Computed values

| Crystal | Space group | Functional | Energy above hull (E_hull) [meV atom⁻¹] | Cohesion energy [eV per atom] | Density of states at the Fermi level [per eV per atom] | Sommerfeld parameter γ from the bare DOS at E_F [mJ/(mol K²)] | Crystal density [g/cm^3] | ΔE_f with SOC [eV per atom] |
|---|---|---|---|---|---|---|---|---|
| NiOTe | P4/nmm | r2SCAN meta-GGA | 278 | 3.76 | 0.25 | 1.74 | 6.39 | -0.500 |